We ran BEEF-vdW on tetragonal CaAl2Te4 (I422) and found that its unit cell volume (Z = 2) is 462.9 Å³. When hexagonal Sc4InAl (P-6m2) is calculated with DFT (LDA), the cell volume V (6 atoms) is 124.5 Å³. When tetragonal InMnP (P4/nmm) is calculated with DFT (r2SCAN), the cell volume V is 96.12 Å³ and the number of atoms in the cell is 6. When orthorhombic SmTiO3 is calculated with r²SCAN+U, the cell volume is 241.0 Å³ and the number of atoms in the cell is 20. We ran MACE-MPA-0 (machine-learned potential) on cubic MgAl3O (Pm-3m) and found that its volume of the conventional unit cell is 74.51 Å³ and its number of atoms in the cell is 5. When Mg5STe4 (Imm2) is calculated with DFT (PBEsol), the volume of the unit cell is 616.7 Å³ and the number of formula units Z is 2. We ran r²SCAN+rVV10 on monoclinic PdBr2 (C2/c) and found that its unit cell volume (12 atoms) is 321.6 Å³. We ran DFT (r2SCAN) on trigonal Tl3V5O14 (P31m) and found that its volume of the unit cell (22 atoms) is 338.8 Å³. When h-BN (P63/mmc) is calculated with rev-vdW-DF2, the unit cell volume is 35.49 Å³ and the number of atoms in the cell is 4. We ran DFT (r2SCAN) on tetragonal La2RuRh3As4 (P-4m2) and found that its volume of the unit cell is 185.2 Å³ and its number of formula units Z is 1. When trigonal SrMn2Sb2 (P-3m1) is calculated with DFT (r2SCAN) (remark: not the ground state; doubtful: it relaxed to a cell whose proportions differ from the given one's by over 8%), the volume of the conventional unit cell is 145.9 Å³ and the number of formula units Z is 1. We ran DFT (PBEsol) on RbKIn2PbSn (Imm2) and found that its volume of the unit cell is 827.5 Å³ and its number of formula units Z is 4. When rhombohedral Ta2W4Nb (R-3m) is calculated with DFT (r2SCAN), the cell volume V (hexagonal axes, Z = 3) is 349.4 Å³. We ran r²SCANh on rhombohedral MgSn(SO4)3 (R3c) and found that its volume of the conventional unit cell (hexagonal axes, 102 atoms) is 1410 Å³. When Ga3AlSb4 (Cm) is calculated with DFT (PBEsol), the unit-cell volume (16 atoms) is 463.8 Å³ and the volume per atom is 28.99 Å³. When ZrNi5 (Cmmm) is calculated with PET-OMAD-S (machine-learned potential), the cell volume (Z = 2) is 142.2 Å³.